* Al2PAs in P-4m2: PBEsol+D3 unit-cell volume 171.1 Å³, number of formula units Z 2, volume per atom 21.39 Å³
* C15 ZrMo2: DFT (PBE) cell volume V (Z = 8) 439.9 Å³
* Ir4Pt in I4/m: PET-OMat-S (machine-learned potential) conventional cell volume 147.1 Å³, number of atoms in the cell 10, volume per atom 14.71 Å³
* Ti5WCo4 in P4/mmm: DFT (r2SCAN) volume of the unit cell (10 atoms) 139.1 Å³, volume per atom 13.91 Å³